Formula & Symmetry & Theory & Result \\
\hline
HfCo3P2 & P6/mmm & MACE-MPA-0 (machine-learned potential) & volume of the unit cell 71.02 Å³; number of formula units Z 1 \\
β-cristobalite SiO2 & I-42d & PET-OMat-S+D3(BJ) (machine-learned potential) & volume of the unit cell (12 atoms) 176.0 Å³ \\
Cs2BeSnSe4 & Fddd & r²SCAN+rVV10 & volume of the unit cell 2129 Å³; number of atoms in the cell 64; volume per atom 33.26 Å³ \\
ScBP2 & P-3m1 & DFT (PBEsol) & volume of the unit cell 117.8 Å³; number of atoms in the cell 8; volume per atom 14.72 Å³ \\
In8SnPb & C2/m & HSE12s & volume of the unit cell (20 atoms) 545.2 Å³; volume per atom 27.26 Å³ \\
ZnTl2SnAs4 & I-42m & MACE-MPA-0 (machine-learned potential) & volume of the unit cell 459.4 Å³; number of formula units Z 2 \\
Sb2Te3 & R-3m & PET-OMAD-S+D3(BJ) (machine-learned potential) & volume of the unit cell (hexagonal axes) 444.3 Å³; number of formula units Z 3 \\
K4Na4SOSe2 & I4mm & MACE-MPA-0 (machine-learned potential) & volume of the unit cell 630.8 Å³; number of atoms in the cell 24; volume per atom 26.28 Å³ \\